KLiTa2O6 (space group R3) by DFT-PBE → cell volume (hexagonal axes) 379.7 Å³, number of formula units Z 3, volume per atom 12.66 Å³
SrCu2Ga2 (space group I4/mmm) by DFT-r2SCAN → cell volume 189.8 Å³, number of formula units Z 2, volume per atom 18.98 Å³
Nb3AlC2 (space group P63/mmc) by DFT-r2SCAN → cell volume (12 atoms) 161.4 Å³, volume per atom 13.45 Å³
B2 scandium antimonide by mBEEF → cell volume (2 atoms) 46.73 Å³